| crystal | space group | method | remark | result |
|---|---|---|---|---|
| monoclinic Sn3Pb7 | C2/m, monoclinic | HSE06 | - | unit cell volume 598.1 Å³; number of formula units Z 2; volume per atom 29.91 Å³ |
| bcc elemental chromium | - | r2SCAN+rVV10 | doubtful | cell volume 22.31 Å³; number of atoms in the cell 2; volume per atom 11.15 Å³ |
| tetragonal IrBa2O4 | I4/mmm, tetragonal | r2SCAN | - | unit-cell volume 215.2 Å³; number of formula units Z 2 |
| orthorhombic Cu2LaP2 | Fmmm, orthorhombic | PBEsol | - | unit cell volume 329.1 Å³; number of atoms in the cell 20 |
| monoclinic diboron trioxide (B2O3) | Cc, monoclinic | HSE06 | - | volume of the conventional unit cell 980.8 Å³; number of formula units Z 16 |
| PbLa2Te4 | I-42d | optB86b-vdW | - | cell volume 907.2 Å³; number of formula units Z 4 |
| CaAgBi | P63mc | vdW-DF3-opt2 | - | volume of the unit cell 157.1 Å³; number of atoms in the cell 6 |
| In2PSb | C222 | PBE | - | unit cell volume (8 atoms) 197.1 Å³; volume per atom 24.64 Å³ |
| trigonal ZnCd2S3 | P3m1, trigonal | Stillinger-Weber (force field) | - | unit-cell volume (6 atoms) 137.9 Å³ |
| orthorhombic CuTa5 | Cmmm, orthorhombic | r2SCAN+SOC | - | cell volume V (Z = 2) 204.3 Å³ |
| rhombohedral Mg7Se5Te2 | R3m, rhombohedral | PBEsol | - | cell volume (hexagonal axes, Z = 3) 1179 Å³ |
| orthorhombic Al2GaP3 | C222, orthorhombic | vdW-DF3-opt2 | - | unit cell volume (Z = 4) 494.1 Å³ |
| tetragonal Pt2LaGe2 | - | PBEsol | - | unit cell volume (Z = 2) 190.4 Å³; volume per atom 19.04 Å³ |
| monoclinic Al2Au3Cu2 | C2/m, monoclinic | r2SCAN | - | unit cell volume 212.5 Å³; number of formula units Z 2 |
| ScMo2Al2In2 | Imm2 | MS0 | - | unit cell volume 254.9 Å³; number of atoms in the cell 14 |
| hexagonal Be2K2AsSb | P-6m2, hexagonal | PBE | - | volume of the conventional unit cell 153.9 Å³; number of atoms in the cell 6; volume per atom 25.66 Å³ |